Calculated properties

Within r²SCAN, orthorhombic Ti4PdC2 (Cmcm) is found to have a plasma frequency of 3.16 eV, a rms Fermi velocity of 3.13 ×10⁵ m/s, a resistivity times mean free path of 16.4 ×10⁻¹⁶ Ω m², a lowest plasma frequency of 1.81 eV, a highest plasma frequency of 4.61 eV and a resistivity times mean free path along best axis of 8.22 ×10⁻¹⁶ Ω m².
Tl2Ag2USe4 (C2/m) was studied in r2SCAN+rVV10, where its electron density of states mass equals 4.9 m_e, its effective density of conduction states at 300 K equals 2.7e+20 per cm³, its distance to the next conduction band of its spin equals 0.01 eV, its hole mass equals 4.3 m_e, its hole density of states mass equals 6.0 m_e and its effective density of valence states at 300 K equals 3.7e+20 per cm³.
Within r²SCAN, orthorhombic BaMnO2Se (Cmcm) is found to have a rms displacement along one axis at 298 K (Ba) of 0.107 Å, a rms displacement along one axis at 298 K (Mn) of 0.088 Å, a rms displacement along one axis at 298 K (O) of 0.108 Å and a rms displacement along one axis at 298 K (Se) of 0.114 Å.
Within r²SCAN, the 189Os Mössbauer spectrum of monoclinic K2Os3NbO12 (C2) is found to have a mean isomer shift against a source of ¹⁸⁹Ir of -0.61 mm/s.